Calculated properties

At the HSE06 hybrid DFT level, Ga$_{3}$AsS$_{3}$ in Pc shows a calculated least direct gap of 2.62 eV.

According to r2SCANh, Ra$_{2}$TiPoO$_{6}$ in I4mm has a calculated least direct gap of 3.78 eV, a density of 8.60 g/cm³ and an energy above competing phases of -1 meV/atom.

At the r2SCAN+rVV10 level, Sc$_{2}$CF$_{2}$ in P2$_{1}$/m shows a calculated least direct gap of 1.31 eV.

At the HSE06 hybrid DFT level, Y$_{4}$Si$_{2}$Te$_{9}$ in C2/m shows a calculated least direct gap of 1.44 eV.

At the HSE06 hybrid DFT level, BaI$_{4}$ in P$\bar{1}$ shows a calculated least direct gap of 2.31 eV.

At the r2SCAN meta-GGA level, HgBeAl$_{2}$Te$_{5}$ in P1 shows a calculated least direct gap of 2.07 eV.

At the HSE06 hybrid DFT level, BaPb$_{2}$Br$_{2}$F$_{4}$ in I4/mmm shows a calculated least direct gap of 4.13 eV.

At the HSE06 hybrid DFT level, B2AsN in I-42d shows a calculated least direct gap of 3.03 eV.

At the r2SCAN+U level, K6Ni5F24 in R-3m shows a calculated least direct gap of 0.94 eV.

At the HSE06 hybrid DFT level, ZnHfO$_{2}$F$_{2}$ in P2/c shows a calculated least direct gap of 6.07 eV.

According to HSE06 hybrid DFT, Ge$_{2}$SbAsTe$_{5}$ in P3m1 has a calculated least direct gap of 0.55 eV.

At the HSE06 hybrid DFT level, K$_{2}$CuRhBr$_{6}$ in Fm$\bar{3}$m shows a calculated least direct gap of 1.47 eV.

According to HSE06 hybrid DFT, CuAlI$_{4}$ in I$\bar{4}$ has a calculated least direct gap of 3.84 eV.

In experiments on Li2Te (fluorite, Fm-3m), the density is 3.39 g/cm³ (X-ray). At the HSE06 hybrid DFT level, Li2Te in P-43m shows a calculated least direct gap of 2.95 eV, a density of 3.62 g/cm³ and an energy above competing phases of 77 meV/atom.

According to HSE06 hybrid DFT, BiSbI$_{2}$ in C2/m has a calculated least direct gap of 1.34 eV.

According to r2SCAN meta-GGA, Zn4CsAs3 in P4/mmm has a calculated least direct gap of 0.20 eV.